r2SCAN+rVV10 run on CeErSe3 (Cmcm) finished: net magnetic moment excluding Er 4f moments = 1 μB per formula unit, magnetization excluding the Er 4f moments = 0.088 T
r²SCAN run on BaCuO2 (Cmmm), +1.6% uniaxial strain parallel to [010] finished: average volume per atom = 15.4 A^3/atom
r²SCAN run on CaMg2Ga (Cmcm) finished: CIE L* = 87, CIELAB a* = 0.00, CIELAB yellow-blue coordinate b* = -1, chroma C* = 1
HSE06+D3 run on B2 LuIr (Pm-3m) finished: magnetic moment per atom = 0.00 μB per atom
r²SCAN run on RuIr2Ga4 (I4/mmm), 193Ir Mössbauer spectroscopy finished: isomeric shift of iridium referred to Ir metal = -0.76 mm/s
r²SCAN run on AgCd3Zr3F20 (P6_3/m) finished: zz component of the Ag electric-field-gradient tensor in its principal axis system = 25.0 ×10²¹ V/m², Ag quadrupolar asymmetry parameter ηQ = 0.00, zz component of the Cd electric-field-gradient tensor in its principal axis system = 5.93 ×10²¹ V/m², Cd quadrupolar asymmetry parameter ηQ = 0.67, zz component of the Zr electric-field-gradient tensor in its principal axis system = 3.27 ×10²¹ V/m², Zr quadrupolar asymmetry parameter ηQ = 0.25
r²SCAN run on SrAuZn2Sn (Imm2) finished: CIE L* = 84, CIELAB a* = 1, CIELAB yellow-blue coordinate b* = 8, chroma C* = 8
r2SCAN+rVV10 run on Sr3InP3 (Pnma), at 300 kelvin finished: median group velocity of heat-carrying phonons along the direction of lowest thermal conductivity = 1.5 km/s, τ_median of heat carriers along the axis of smallest κ = 19 ps
r²SCAN run on Ca2Au7Zn (P-4m2) finished: zz component of the Ca electric-field-gradient tensor in its principal axis system = 2.71 ×10²¹ V/m², Ca quadrupolar asymmetry parameter ηQ = 0.13, modulus of the calcium nuclear quadrupole coupling e²Qq/h = 2.68 MHz, highest zero-field quadrupole resonance frequency of the Ca nuclei = 0.572 MHz, zz component of the Zn electric-field-gradient tensor in its principal axis system = 1.46 ×10²¹ V/m², Zn quadrupolar asymmetry parameter ηQ = 0.00
r²SCAN run on Hf3IrCu2Al3 (P-62m) finished: G-modulus = 79.1 GPa, Young's modulus = 202 GPa, Poisson's ratio = 0.28, crystallographic density Dx = 10.5 g/cm3, bulk modulus B = 153 GPa, universal anisotropy = 0.54
LDA (VWN) run on SiGe (P-3m1), +1.5% biaxial strain in the (0001) plane finished: theoretical bandgap energy = 0.00 eV [measured: Si0.5Ge0.5 (alloy, amorphous): optical gap 1.45 eV (film, hydrogenated a-Si,Ge:H, about 50 at.% Ge, glow discharge, Tauc plot)]
r2SCAN+rVV10 run on single-layer PtSe2/Pd(110) interface finished: work of adhesion W_adh for rigid separation = 1.743 J/m², interfacial spacing = 2.035 Å, work function Φ of the contact = 4.846 eV
HSE06+D3 run on Pt3SeS5 (Cm), two-dimensional crystal, 2-layer finished: cleavage energy Ecl = 0.37 J/m²
r2SCAN with the coupling to phonons run on In4AsSe3 (I4/mmm) finished: Sommerfeld coefficient γ (r2SCAN, SOC-corrected where applicable) = 10.72 mJ/(mol K²)
GGA-PBEsol run on Al3BP3Sb (Amm2) finished: theoretical bandgap energy = 0.61 eV
MACE-MPA-0 (machine-learned potential) run on ordered Al0.75In0.25As (P-43m) finished: average volume per atom = 24.8 A^3/atom
r²SCAN run on La2Mg3Al (R-3m) finished: N_5d(EF) of La in states/(eV·La atom) = 1.06, N_4f(EF) of La in states/(eV·La atom) = 0.11, N_3p(EF) of Al in states/(eV·Al atom) = 0.48
r²SCAN run on MnPdVSe4 (Cm) finished: highest spin moment in any atom-centred sphere = 4.12 μB
r2SCAN+rVV10 run on a-AlHfOxNy (Al:Hf = 54:46, O:N = 83:17) (remark: a learned potential made the glass) finished: mass density ρm = 6.60 g/cm3
r²SCAN run on AgGeO(AsO4) (C2/c), at 600 kelvin finished: frequency ω at which the normalized cumulative κL reaches 50% = 77 cm^-1, frequency ω at which the normalized cumulative κL reaches 90% = 359 cm^-1
r²SCAN run on Ti6Ni7Ga16 (Fm-3m) finished: n(Ga 4p) per atom summed over filled states = 2.3, occupied Ga 4p band center relative to the Fermi level = -4.20 eV
r2SCAN with HSE06 band edges run on Ba2MgC6O6N6 (R-3), Al_Mg (remark: further charges may be stable) finished: unpaired-electron count n_unp at a net charge of +1 = 0.00, unpaired-electron count n_unp at a net charge of 0 = 1
Meep, on r2SCAN+rVV10 run on Y3Sb2Te (Immm) finished: wire grid polarizer contrast ratio at 193 nm = 21.3 dB, wire-grid transmittance T at λ = 193 nm = 29 %
r2SCAN+rVV10 run on CaCdBr4 (C2/m) finished: average volume per atom = 30.4 A^3/atom
r²SCAN run on CaMg2Rh2 (P4/mbm) finished: shortest Mg–Rh bond length = 2.71 Å, shortest Ca–Rh bond length = 2.87 Å
r2SCAN+rVV10 run on C10H18O4Pb (P-1) finished: Pugh's ductility index (B/G) = 2.08, longitudinal acoustic velocity = 3.11 km/s, transverse sound velocity = 1.68 km/s, average elastic wave velocity vm = 1.88 km/s, θ_Debye = 271 K, minimal lattice thermal conductivity (k_min) = 0.85 W/mK
r2SCAN+rVV10 run on Ba2AgN (R3m) finished: n(Ba 5p) per atom summed over filled states = 5.9, centre of gravity of the occupied Ba 5p states with respect to the top of the valence band = -12.80 eV, n(Ag 4d) per atom summed over filled states = 9.9, centre of gravity of the occupied Ag 4d states with respect to the top of the valence band = -4.12 eV, n(N 2p) per atom summed over filled states = 4.7, centre of gravity of the occupied N 2p states with respect to the top of the valence band = -0.95 eV
HISS run on Pd5Cu5B2 (F-43m), C substituting for B, 1 in 4 finished: average DOS within approximately ±0.4 eV of the Fermi level = 0.203 states/eV per atom
r2SCAN shifted to the HSE06 gap run on ordered Ba0.5Sr0.5BiO3 (P2_1) finished: theoretical optical absorption onset relative to Eg = 0.82 eV, threshold energy for direct absorption of 10 per micrometer = 2.04 eV, absorption coefficient at 589 nm from direct transitions = 27 per μm, limiting efficiency of a 0.5-micrometre-thick solar cell based on the direct absorption spectrum = 11.6 %
r2SCAN+D3(BJ) run on YLuCl2Br4 (C2) finished: average volume per atom = 32.8 A^3/atom
r2SCAN+rVV10 run on ThSe2I2 (C2/m) finished: G-modulus = 7.1 GPa, Young's modulus = 18.2 GPa, Poisson's ratio = 0.29, crystallographic density Dx = 5.65 g/cm3, bulk modulus B = 12.8 GPa, universal anisotropy = 2.3
r²SCAN run on Ca2In5Sn (Pbam) finished: zz component of the Ca electric-field-gradient tensor in its principal axis system = 0.27 ×10²¹ V/m², Ca quadrupolar asymmetry parameter ηQ = 0.10, modulus of the calcium nuclear quadrupole coupling e²Qq/h = 0.271 MHz, highest zero-field quadrupole resonance frequency of the Ca nuclei = 0.058 MHz, zz component of the Sn electric-field-gradient tensor in its principal axis system = 16.9 ×10²¹ V/m², Sn quadrupolar asymmetry parameter ηQ = 0.12